We ran r²SCAN+rVV10 on CsYGe2Cl8 in P-1 and found that its Ge-site Vzz is -16.6 ×10²¹ V/m², its asymmetry parameter of the electric field gradient at Ge is 0.16, its magnitude of CQ(Ge) is 78.5 MHz and its highest nuclear quadrupole resonance frequency of germanium is 13.1 MHz.
When Ti4SnC2P in P-6m2 is calculated with r²SCAN, the Sn-site Vzz is -30.7 ×10²¹ V/m², the asymmetry parameter of the electric field gradient at Sn is 0.00, the C-site Vzz is 0.21 ×10²¹ V/m², the asymmetry parameter of the electric field gradient at C is 0.00, the P-site Vzz is -2.83 ×10²¹ V/m² and the asymmetry parameter of the electric field gradient at P is 0.00.
When Ca2Au3Zn4Ge in P-4m2 is calculated with r²SCAN, the Ca-site Vzz is 1.41 ×10²¹ V/m², the asymmetry parameter of the electric field gradient at Ca is 0.45, the magnitude of CQ(Ca) is 1.39 MHz, the highest nuclear quadrupole resonance frequency of calcium is 0.291 MHz, the Ge-site Vzz is -9.33 ×10²¹ V/m² and the asymmetry parameter of the electric field gradient at Ge is 0.00.
We ran r²SCAN+rVV10 on Ba4As2Se in Fd-3m and found that its Ba-site Vzz is -7.28 ×10²¹ V/m², its asymmetry parameter of the electric field gradient at Ba is 0.00, its magnitude of CQ(Ba) is 41.5 MHz, its highest nuclear quadrupole resonance frequency of barium is 20.8 MHz, its As-site Vzz is -5.01 ×10²¹ V/m² and its asymmetry parameter of the electric field gradient at As is 0.00.
We ran r²SCAN+rVV10 on Y4As2PTe in P2/m and found that its P-site Vzz is 0.29 ×10²¹ V/m², its asymmetry parameter of the electric field gradient at P is 0.38, its Te-site Vzz is -2.00 ×10²¹ V/m² and its asymmetry parameter of the electric field gradient at Te is 0.52.
When Rb2CrCl2F4 in I4/mmm is calculated with r²SCAN+U, the Rb-site Vzz is 4.40 ×10²¹ V/m², the asymmetry parameter of the electric field gradient at Rb is 0.00, the magnitude of CQ(Rb) is 14.2 MHz, the highest nuclear quadrupole resonance frequency of rubidium is 7.10 MHz, the Cr-site Vzz is -6.32 ×10²¹ V/m² and the asymmetry parameter of the electric field gradient at Cr is 0.00.
We ran r²SCAN on TmPS in Pnma and found that its P-site Vzz is -11.4 ×10²¹ V/m² and its asymmetry parameter of the electric field gradient at P is 0.55.
When BaMgPd in P4/nmm is calculated with r²SCAN, the Ba-site Vzz is 2.20 ×10²¹ V/m², the asymmetry parameter of the electric field gradient at Ba is 0.00, the magnitude of CQ(Ba) is 12.6 MHz, the highest nuclear quadrupole resonance frequency of barium is 6.28 MHz, the Mg-site Vzz is 0.47 ×10²¹ V/m² and the asymmetry parameter of the electric field gradient at Mg is 0.00.
We ran r²SCAN+U on NaCo2F5 in Cmcm and found that its Na-site Vzz is -0.86 ×10²¹ V/m², its asymmetry parameter of the electric field gradient at Na is 0.05, its magnitude of CQ(Na) is 2.15 MHz, its highest nuclear quadrupole resonance frequency of sodium is 1.08 MHz, its Co-site Vzz is -7.76 ×10²¹ V/m² and its asymmetry parameter of the electric field gradient at Co is 0.65.
We ran r²SCAN on Ba3Pd4Ga4 in I-43m and found that its Ba-site Vzz is -22.5 ×10²¹ V/m², its asymmetry parameter of the electric field gradient at Ba is 0.00, its magnitude of CQ(Ba) is 128 MHz, its highest nuclear quadrupole resonance frequency of barium is 64.1 MHz, its Pd-site Vzz is -2.65 ×10²¹ V/m² and its asymmetry parameter of the electric field gradient at Pd is 0.00.
When Hf5TiFe6 in Immm is calculated with r²SCAN, the Ti-site Vzz is 0.24 ×10²¹ V/m², the asymmetry parameter of the electric field gradient at Ti is 0.92, the magnitude of CQ(Ti) is 1.43 MHz and the highest nuclear quadrupole resonance frequency of titanium is 0.280 MHz.
When CsCaHCl2 in P4/mmm is calculated with r²SCAN+rVV10, the Cs-site Vzz is 1.27 ×10²¹ V/m², the asymmetry parameter of the electric field gradient at Cs is 0.00, the magnitude of CQ(Cs) is 0.106 MHz, the highest nuclear quadrupole resonance frequency of cesium is 0.023 MHz, the Ca-site Vzz is -3.30 ×10²¹ V/m² and the asymmetry parameter of the electric field gradient at Ca is 0.00.
We ran r²SCAN+rVV10 on NaSCN·2H2O in C2/c and found that its S-site Vzz is 21.7 ×10²¹ V/m², its asymmetry parameter of the electric field gradient at S is 0.01, its magnitude of CQ(S) is 36.4 MHz and its highest nuclear quadrupole resonance frequency of sulfur is 18.2 MHz.
We ran r²SCAN+U on Cu2ZnB2O6 in P21/c and found that its Zn-site Vzz is -4.00 ×10²¹ V/m², its asymmetry parameter of the electric field gradient at Zn is 0.64, its magnitude of CQ(Zn) is 11.8 MHz and its highest nuclear quadrupole resonance frequency of zinc is 3.31 MHz.
We ran r²SCAN on YbPdGa in Pnma and found that its Pd-site Vzz is 8.86 ×10²¹ V/m², its asymmetry parameter of the electric field gradient at Pd is 0.08, its magnitude of CQ(Pd) is 141 MHz, its highest nuclear quadrupole resonance frequency of palladium is 42.4 MHz, its Ga-site Vzz is 5.08 ×10²¹ V/m² and its asymmetry parameter of the electric field gradient at Ga is 0.57.
When Ce2CoSi3 in P6/mmm is calculated with r²SCAN, the Co-site Vzz is 4.87 ×10²¹ V/m², the asymmetry parameter of the electric field gradient at Co is 0.00, the magnitude of CQ(Co) is 49.5 MHz, the highest nuclear quadrupole resonance frequency of cobalt is 10.6 MHz, the Si-site Vzz is 2.38 ×10²¹ V/m² and the asymmetry parameter of the electric field gradient at Si is 0.34.
When Fe2NiGaN in P4/mmm is calculated with r²SCAN, the Fe-site Vzz is -3.13 ×10²¹ V/m², the asymmetry parameter of the electric field gradient at Fe is 0.11, the Ni-site Vzz is 3.37 ×10²¹ V/m², the asymmetry parameter of the electric field gradient at Ni is 0.00, the magnitude of CQ(Ni) is 13.2 MHz and the highest nuclear quadrupole resonance frequency of nickel is 6.61 MHz.
We ran r²SCAN on BaCu3O4 in Cmmm and found that its Ba-site Vzz is -12.6 ×10²¹ V/m², its asymmetry parameter of the electric field gradient at Ba is 0.03, its magnitude of CQ(Ba) is 71.9 MHz, its highest nuclear quadrupole resonance frequency of barium is 35.9 MHz, its O-site Vzz is 7.73 ×10²¹ V/m² and its asymmetry parameter of the electric field gradient at O is 0.83.
When Rb2PtSb2 in Cmcm is calculated with r²SCAN+rVV10, the Sb-site Vzz is 22.6 ×10²¹ V/m², the asymmetry parameter of the electric field gradient at Sb is 0.21, the magnitude of CQ(Sb) is 297 MHz and the highest nuclear quadrupole resonance frequency of antimony is 88.2 MHz.
We ran r²SCAN on BaPd2Ge2 in P4/nmm and found that its Ba-site Vzz is -0.12 ×10²¹ V/m², its asymmetry parameter of the electric field gradient at Ba is 0.00, its magnitude of CQ(Ba) is 0.680 MHz and its highest nuclear quadrupole resonance frequency of barium is 0.340 MHz.
We ran r²SCAN+rVV10 on C24H31KN4O16 in P-1 and found that its K-site Vzz is 2.09 ×10²¹ V/m², its asymmetry parameter of the electric field gradient at K is 0.75, its magnitude of CQ(K) is 3.04 MHz and its highest nuclear quadrupole resonance frequency of potassium is 1.66 MHz.
We ran r²SCAN on Ir2FeGa in I4/mmm and found that its Fe-site Vzz is -1.34 ×10²¹ V/m², its asymmetry parameter of the electric field gradient at Fe is 0.00, its Ga-site Vzz is -0.26 ×10²¹ V/m², its asymmetry parameter of the electric field gradient at Ga is 0.00, its magnitude of CQ(Ga) is 1.09 MHz and its highest nuclear quadrupole resonance frequency of gallium is 0.546 MHz.
When Co4CuGa11 in P2/m is calculated with r²SCAN, the Cu-site Vzz is -8.43 ×10²¹ V/m², the asymmetry parameter of the electric field gradient at Cu is 0.07, the magnitude of CQ(Cu) is 44.9 MHz and the highest nuclear quadrupole resonance frequency of copper is 22.4 MHz.
When manganese uranate in Imma is calculated with r²SCAN+U, the Mn-site Vzz is -4.44 ×10²¹ V/m², the asymmetry parameter of the electric field gradient at Mn is 0.77, the magnitude of CQ(Mn) is 35.4 MHz and the highest nuclear quadrupole resonance frequency of manganese is 9.73 MHz.
We ran r²SCAN on Sr3RhIn3Sn2 in P-62m and found that its In-site Vzz is -9.06 ×10²¹ V/m², its asymmetry parameter of the electric field gradient at In is 0.08, its magnitude of CQ(In) is 169 MHz, its highest nuclear quadrupole resonance frequency of indium is 28.2 MHz, its Sn-site Vzz is -26.6 ×10²¹ V/m² and its asymmetry parameter of the electric field gradient at Sn is 0.00.
When Ti3NiIr2In2Ga in Amm2 is calculated with r²SCAN, the Ni-site Vzz is 0.89 ×10²¹ V/m², the asymmetry parameter of the electric field gradient at Ni is 0.91, the magnitude of CQ(Ni) is 3.49 MHz, the highest nuclear quadrupole resonance frequency of nickel is 1.97 MHz, the In-site Vzz is 8.63 ×10²¹ V/m² and the asymmetry parameter of the electric field gradient at In is 0.33.
We ran r²SCAN on ScMn7Fe5 in Cm and found that its Sc-site Vzz is 0.94 ×10²¹ V/m², its asymmetry parameter of the electric field gradient at Sc is 0.36, its magnitude of CQ(Sc) is 4.99 MHz and its highest nuclear quadrupole resonance frequency of scandium is 1.06 MHz.
When BaAgAuSe2 in Cmme is calculated with r²SCAN+rVV10, the Ag-site Vzz is -2.11 ×10²¹ V/m², the asymmetry parameter of the electric field gradient at Ag is 0.81, the Ba-site Vzz is 1.13 ×10²¹ V/m², the magnitude of CQ(Ba) is 6.43 MHz and the highest nuclear quadrupole resonance frequency of barium is 3.22 MHz.
We ran r²SCAN on La6PN4 in Cmcm and found that its P-site Vzz is -2.30 ×10²¹ V/m².
When NbRh5 in Cmmm is calculated with r²SCAN, the Nb-site Vzz is 2.45 ×10²¹ V/m², the asymmetry parameter of the electric field gradient at Nb is 0.37, the magnitude of CQ(Nb) is 19.0 MHz and the highest nuclear quadrupole resonance frequency of niobium is 3.13 MHz.
We ran r²SCAN on MoFeAs in Pnma and found that its Mo-site Vzz is -5.21 ×10²¹ V/m², its asymmetry parameter of the electric field gradient at Mo is 0.16, its magnitude of CQ(Mo) is 2.77 MHz, its highest nuclear quadrupole resonance frequency of molybdenum is 0.828 MHz, its Fe-site Vzz is 2.00 ×10²¹ V/m² and its asymmetry parameter of the electric field gradient at Fe is 0.35.
When Tb2RhSi3 in P63/mmc is calculated with r²SCAN, the Rh-site Vzz is 11.3 ×10²¹ V/m², the asymmetry parameter of the electric field gradient at Rh is 0.00, the Si-site Vzz is -1.93 ×10²¹ V/m² and the asymmetry parameter of the electric field gradient at Si is 0.44.